| Crystal | Space group | Functional | Result |
|---|---|---|---|
| Li3ScO3 | R-3 | r²SCAN | shear modulus of elasticity 78 GPa; Young's modulus of elasticity 189 GPa |
| TiCoSn | Pnma | r²SCAN | shear modulus of elasticity 52.2 GPa; Young's modulus of elasticity 136 GPa; Poisson's ratio ν 0.30; ρ_calc 7.52 g/cm3; modulus of hydrostatic compression 107 GPa; elastic anisotropy index Aᵁ 0.79 |
| BaMgZnS3 | Pmn21 | r²SCAN | shear modulus of elasticity 17 GPa; Young's modulus of elasticity 45 GPa |
| MgZnNiMnTi4O12 | P1 | r²SCAN+U | shear modulus of elasticity 79.8 GPa; Young's modulus of elasticity 209 GPa; Poisson's ratio ν 0.31; ρ_calc 4.68 g/cm3; modulus of hydrostatic compression 183 GPa; elastic anisotropy index Aᵁ 0.36 |
| Sr2ScAlSe5 | Cmc2_1 | r²SCAN+rVV10 | shear modulus of elasticity 26.8 GPa; Young's modulus of elasticity 67.6 GPa; Poisson's ratio ν 0.26; ρ_calc 4.63 g/cm3; modulus of hydrostatic compression 46.5 GPa; elastic anisotropy index Aᵁ 0.64 |
| CsInPo2 | I4/mcm | r²SCAN+rVV10 | shear modulus of elasticity 10.3 GPa; Young's modulus of elasticity 25.8 GPa |
| Mg21Ta10N30 | Cm | GGA-PBEsol | shear modulus of elasticity 111 GPa; Young's modulus of elasticity 277 GPa |
| Gd3InN | Pm-3m | r²SCAN | shear modulus of elasticity 60 GPa; Young's modulus of elasticity 146 GPa |
| InAl2BiSb2 | P3m1 | r²SCAN+rVV10 | shear modulus of elasticity 27 GPa; Young's modulus of elasticity 68 GPa |
| Sr2Ca2Zn3 | R-3m | r²SCAN | shear modulus of elasticity 15.1 GPa; Young's modulus of elasticity 37.4 GPa; Poisson's ratio ν 0.24; ρ_calc 3.50 g/cm3; modulus of hydrostatic compression 23.7 GPa; elastic anisotropy index Aᵁ 0.09 |
| Ba2CaCuMn2F14 | C2/c | r²SCAN+U | shear modulus of elasticity 28.8 GPa; Young's modulus of elasticity 74.4 GPa; Poisson's ratio ν 0.29; ρ_calc 4.58 g/cm3; modulus of hydrostatic compression 59.4 GPa; elastic anisotropy index Aᵁ 0.20 |
| YWC2 | Pnma | r²SCAN | shear modulus of elasticity 121 GPa; Young's modulus of elasticity 306 GPa; Poisson's ratio ν 0.26; ρ_calc 9.46 g/cm3; modulus of hydrostatic compression 214 GPa; elastic anisotropy index Aᵁ 0.09 |